Simulation summary

MgSeO3 [Pnma], neutral selenium monovacancy (V_Se), Se-rich limit | DFT (r2SCAN) | change of net moment: 0.0 μB
Ni4Pd [Cm] | r2SCAN+rVV10 | net magnetic moment: 0.7 μB per atom
Ni [R-3m] | DFT (r2SCAN) | states at the Fermi level: 0.88 per eV per atom
Nb3TiCN2 [Imm2] | DFT-PBEsol | lowest optical phonon at the zone centre (negative if imaginary): 163.2 cm⁻¹ | electron-phonon coupling constant λ: 0.682 | electrons' mean free path at 300 K: 3.002 nm
Zn2BiSb3 [P21/c] | AMSET without the carriers' screening of phonons (r2SCAN's bands fitted to HSE06's, with spin-orbit coupling) | Seebeck coefficient with 10¹⁹ electrons per cm³ at 900 K by AMSET: -317 μV/K | rate at which polar phonons scatter electrons in the pure crystal at 900 K: 35.6 per ps
CsMgCrF6 [P312] | r2SCAN+U | net magnetic moment: 0.3 μB per atom
YIr2B2 [Fddd], (010) slab, 6.9 Å thick layer | DFT (r2SCAN) | surface energy: 2.0 J/m²
Cs2KAsBr6 [Fm-3m] | DFT (r2SCAN) | bulk modulus: 16 GPa
C18H16N4O2S [P1] | hybrid DFT (HSE06) | theoretical least direct gap: 4.03 eV | theoretical band gap with spin-orbit coupling: 3.98 eV
SrLaAgTe2S [Cmcm] | r2SCAN + spin-orbit coupling | undoped conductivity over relaxation time (600 K): 5.2e-05 ×10¹⁸ per Ω m s | undoped conductivity over relaxation time (900 K): 0.0041 ×10¹⁸ per Ω m s
BaSr2VF8 [P2/m] | r2SCAN+U | electron mass (at 2° from the normal to the ab plane): 0.52 m_e | electron mass (along b): 0.69 m_e | electron mass (at 2° from a): 0.70 m_e
BaAg2ZrS4 [I222] | DFT (r2SCAN) | r2SCAN gap without the coupling: 1.10 eV